crystal	space group	method	reflectance (450 nm) [%]	reflectance (550 nm) [%]	reflectance (633 nm) [%]	reflectance (650 nm) [%]
Ca3Ag2Sn	P-3m1	DFT-r2SCAN	47	48	56	58